TiMo5Ge2 [P-4m2]; DFT-r2SCAN; shear modulus G 127 GPa; Young's modulus (Y) 322 GPa; negative ratio of transverse to axial strain 0.27; mass density 9.30 g/cm3; bulk modulus under hydrostatic loading 234 GPa; universal anisotropy index A^U 0.13
Ge3Si7 [I-4m2], Ga_Ge (next to 4 Ge), site fraction 1/9; DFT-HSE06; theoretical largest energy gap near the Fermi level 0.693 eV; theoretical HOMO-LUMO gap 0.000 eV; vs experimental value: Si0.70Ge0.30 (alloy, amorphous): optical gap = 1.5 eV (film, hydrogenated (a-Si1-xGex:H))
Sc4PdAu3Ag4 [Imm2]; LAK (remark: doubtful: it includes the strain energy of another functional's geometry); formation energy per atom -0.49 eV atom⁻¹
2D heterostructure WTeS/titanium nitride bromide; r²SCAN+rVV10; interlayer adhesion energy 13.7 meV Å⁻²; separation between the two sheets 3.40 angstrom; interfacial dipole 0.0605 eV
CsRbMgBr4 [P21/m]; r²SCAN+rVV10; distance to the convex hull 31 meV per atom; E_coh per atom 3.23 eV atom⁻¹; mass density 3.65 g/cm3
Ge/Hg0.25Zn0.375Mg0.375S on Ge(110); HSE06+SOC; VBO (Ge relative to Hg0.25Zn0.375Mg0.375S) 2.078 eV; theoretical band gap of Ge 0.716 eV; theoretical band gap of Hg0.25Zn0.375Mg0.375S 2.539 eV
Ba2IrO3 [Immm]; DFT-r2SCAN; ρ (I ∥ a) at room temperature 4.1 micro-ohm cm; resistivity ρb at room temperature 160 micro-ohm cm; resistivity parallel to c at room temperature 2900 micro-ohm cm
Ca2ZrPt3Ge4 [P-4m2]; DFT-r2SCAN; Im ε_inter at ħω = 0.5 eV 64; Im ε_inter at ħω = 0.75 eV 42; Im ε_inter at ħω = 1 eV 28; Im ε_inter at ħω = 1.25 eV 23; Im ε_inter at ħω = 1.5 eV 16; Im ε_inter at ħω = 2 eV 20
Y2PdCu [P4/mmm]; DFT-r2SCAN; unscreened Drude plasma frequency ħω_p 5.49 eV; lowest bare plasma energy over all polarisations 5.32 eV; lowest bulk plasmon energy 11.54 eV; negative of the ratio of the real to the imaginary part of the permittivity at 633 nm 0.60; total solar absorptance of an opaque surface 39 %; daylight transmittance of a 10 nm film 50 %
Hf3TiSb2As2 [P3m1]; DFT-r2SCAN; R(450 nm) 46 %; R(550 nm) 46 %; R(633 nm) 46 %; R(650 nm) 46 %
Er2CuGe4O12 [P-1]; r²SCAN and HSE06; highest polar longitudinal optical phonon frequency 910 cm^-1
Na2BeGeO4 [P21/c], at 600 K; DFT-r2SCAN; κL 2.1 W/(m K); lattice thermal conductivity κl in the absence of isotopic disorder 2.1 W/(m K); phonon thermal conductivity for a grain size of 100 nm 1.9 W/(m K); phonon thermal diffusivity Dph 0.65 mm²/s; CV per unit volume 3.29 MJ/(m³ K); specific-heat-weighted anharmonic phonon linewidth in percent of frequency 5.8
NaLiGeF6 [P312]; r²SCAN+D3(BJ)-ATM; volume 11.6 A^3/atom
cubic rubidium iodide (110) on titanium dioxide (101) [I41/amd]; r²SCAN+rVV10 with HSE06 band edges; VBO (RbI relative to TiO2) 2.07 eV; CBO (RbI relative to TiO2) 3.09 eV
W3MoTe6Se2 [P-6m2]; r²SCAN+rVV10; splitting of the top two valence bands 0.04 eV
InAl2P2Bi [Imm2]; DFT-HSE06; theoretical smallest direct gap 0.610 eV